Task: estimate the r2SCAN+rVV10 result for a (210) slab of BeS (space group P42/mnm).
Answer: surface energy 0.72 J/m2